Simulation summary

r2SCAN gives Hf₃IrPd₂Al₃ intermetallic (P6̄2m, hexagonal) a unit cell volume (Z = 1) of 155.8 Å³.